When Ti6HfNb2In3 (Cmmm) (+1.2% biaxial strain in the (001) plane) is calculated with r²SCAN, the longest distance from Ti to its first shell of neighbours is 3.481 Å and the strain normal to the (001) plane is -1.406 %.